- hexagonal Pb3CuSm5 (P6_3/mcm, hexagonal): r2SCAN meta-GGA (remark: 4f moments left out; the magnetic order is undecided) total magnetization 1.5 μB per formula unit
- orthorhombic GaAl5Mn2 (Pnnm, orthorhombic): DFT (PBEsol) (remark: another spin order may be lower) total magnetization 1.98 μB per formula unit
- orthorhombic MnFeF4 (Cmmm, orthorhombic): DFT (PBE) (remark: another spin order may be lower) total magnetization 1.00 μB per formula unit
- hexagonal Re4Mo2V3N8 (P-6m2, hexagonal): r2SCAN meta-GGA total magnetization 0.00 μB per formula unit
- BaFe2GeO6 (Cc): r2SCAN meta-GGA total magnetization 0.00 μB per formula unit
- tetragonal Ni9Cr2Ge (P4/mmm, tetragonal): r2SCAN meta-GGA total magnetization 5.41 μB per formula unit
- monoclinic ScEuGe2O7 (C2, monoclinic): r2SCAN meta-GGA total magnetization 6.00 μB per formula unit
- monoclinic Ca4SmO10B3 (Cm, monoclinic): r2SCAN+rVV10 (remark: 4f moments left out) total magnetization 0.00 μB per formula unit
- tetragonal YSeF (P4_2/mmc, tetragonal): r2SCAN meta-GGA total magnetization 0.00 μB per formula unit
- YCo5 (P6/mmm): DFT-LDA (remark: doubtful: the smearing may have much effect on the result) total magnetization 6.56 μB per formula unit
- monoclinic Ni3SrO6 (C2/m, monoclinic): r2SCAN meta-GGA total magnetization 0.00 μB per formula unit
- rhombohedral Mn3K2Cl8 (R-3m, rhombohedral): r2SCAN+U+rVV10 total magnetization 15.00 μB per formula unit
- hexagonal GaPd2 (P6/mmm, hexagonal): r2SCAN meta-GGA total magnetization 0.00 μB per formula unit
- ScZrCo2 (Fm-3m): DFT (PBEsol) (remark: doubtful) total magnetization 1.00 μB per formula unit
- CaTiF5 (C2/c): r2SCAN+U (remark: the magnetic order is undecided) total magnetization 1.00 μB per formula unit
- tetragonal BeV5Nb2SiB4 (P4/mcc, tetragonal): r2SCAN meta-GGA total magnetization 0.00 μB per formula unit